Computed values

MACE-MPA-0 (machine-learned potential) predicts that GaBP2 (space group #156) has a cell volume V (Z = 1) of 62.89 Å³ and a volume per atom of 15.72 Å³.

optB88-vdW gives WCoCu (space group #44) a cell volume V of 75.82 Å³ and a number of atoms in the cell of 6.

DFT (PBEsol) predicts that Ti3Cu2Pb3 (space group P-62m) has a cell volume V (Z = 1) of 146.9 Å³.

MACE-MPA-0 (machine-learned potential) predicts that BaPbPtO3 (space group #12) has a cell volume V (24 atoms) of 422.4 Å³ and a volume per atom of 17.60 Å³.

r2SCAN meta-GGA predicts that Sc2HfTiSn2 (space group #115) has a cell volume V of 134.9 Å³ and a number of formula units Z of 1.

r2SCAN+rVV10 gives Sc2TiMnAu8 (space group #139) a cell volume V (24 atoms) of 415.9 Å³.

PET-OMat-S (machine-learned potential) gives Mo3Pt5 (space group #123) a cell volume V of 123.5 Å³ and a number of atoms in the cell of 8.

DFT (PBEsol) predicts that Mg3BN3 (space group P63/mmc) has a cell volume V (14 atoms) of 173.6 Å³ and a volume per atom of 12.40 Å³.